P1 Se1 Te2 Y4 (space group P2/m) by r2SCAN+rVV10 → resistivity–mean free path product along the worst axis 45.2 ×10⁻¹⁶ Ω m²